{"compound": "AlAs(111)B/Bi2Se3(0001), coincidence cell 2", "method": "r2SCAN+rVV10", "work of separation [J/m²]": 0.317, "shortest distance across [Å]": 2.54, "interface dipole [eV]": 0.373}
{"compound": "Nb3Ge(110)/Cu(110), coincidence cell 2", "method": "r2SCAN+rVV10", "work of separation [J/m²]": 4.09, "shortest distance across [Å]": 2.58, "contact potential [eV]": -0.832}
{"compound": "BaAg2SnSe4", "space_group": "I222", "system": "Ag on Ba's site", "method": "HSE06", "transition level above valence band (0/-1) [eV]": 0.03, "transition level below conduction band (0/-1) [eV]": 0.83}
{"compound": "CaSO4", "space_group": "P6222", "method": "r2SCAN+rVV10", "density [g/cm³]": 2.59, "energy above competing phases [meV/atom]": 26, "cohesive energy [eV/atom]": 5.20, "lab value": "density = 2.58 g/cm³ (α-CaSO4 III (soluble anhydrite)); CaSO4 (Cmcm): cohesive energy = 2887.8 kJ/mol (298.15 K, enthalpy of atomisation at 298 K)"}
{"compound": "germanium carbide (GeC)", "space_group": "R-3m", "system": "-1.5% biaxial strain parallel to (0001)", "method": "PBEsol+D3(BJ)", "remark": "doubtful: the gap is so narrow that the bands may be crossed or inverted", "theoretical band gap [eV]": 0.09}
{"compound": "Ag5Au", "space_group": "Cmmm", "method": "r2SCAN", "states at Fermi level with spin-orbit coupling [per eV per atom]": 0.25}
{"compound": "Ce4S5O3", "space_group": "P-43m", "method": "mTASK", "theoretical band gap [eV]": 1.07}
{"compound": "CdHg2S3", "space_group": "Cc", "system": "P substituting for S (site 3 of 3), 1 in 18", "method": "HSE06", "remark": "doubtful: it includes the strain energy of another functional's geometry", "substitution energy [eV]": 2.13}
{"compound": "SnO monolayer supported on TiC(100)", "method": "r2SCAN+rVV10", "unrelaxed work of separation [J/m²]": 0.745, "spacing [Å]": 2.638, "work function of the contact [eV]": 4.516, "change of vacuum level on adding the sheet [eV]": -1.110}
{"compound": "AgIn6Ga2", "space_group": "C2/m", "method": "r2SCAN", "width of hyperbolic range [eV]": 0.00, "mean interband ε2 from 800 to 2500 nm": 92}
{"compound": "divanadium carbide (V2C)", "space_group": "P-3m1", "method": "r2SCAN", "plasma energy [eV]": 2.7, "root mean square Fermi speed [×10⁶ m/s]": 0.31, "states of both spins at Fermi level [per eV per atom]": 0.32, "electron phonon coupling lambda": 0.18, "transport electron phonon coupling": 0.18, "phonon energy below which half of the transport coupling lies [meV]": 32}
{"compound": "Hf2Mo3Si", "space_group": "P63/mmc", "method": "r2SCAN", "reflectance (450 nm) [%]": 59, "reflectance (550 nm) [%]": 57, "reflectance (633 nm) [%]": 59, "reflectance (650 nm) [%]": 59}